At the PET-OMat-S (machine-learned potential) level, the Ir-Cu compound Ir2Cu (I4/mcm) shows a unit-cell volume (Z = 4) of 166.8 Å³.